DFT results

Sn7ZnO8 [Pmm2] / PBE+D3(BJ) / volume of the unit cell 279.0 Å³ / number of formula units Z 1
V2Au [I4/mmm] / GGA-PBEsol / volume of the conventional unit cell 85.82 Å³ / number of formula units Z 2 / volume per atom 14.30 Å³
Ag2Nb2S5 [Pmc21] / r²SCAN+rVV10 / cell volume (36 atoms) 667.8 Å³
K2Cu2ThS4 [C2/m] / r2SCAN meta-GGA / cell volume V 416.2 Å³ / number of formula units Z 2 / volume per atom 23.12 Å³